Crystal  Space group  System  Functional  Work of adhesion to Ag(111) (r2SCAN+rVV10) [J m⁻²]  r2SCAN+rVV10 wetting ratio with Ag(111)  Interface energy with Ag(111) (r2SCAN+rVV10) [J m⁻²]
Al2Si8C9O  No. 4  partner: Ag(111)  r2SCAN+rVV10  1.74  0.74  1.92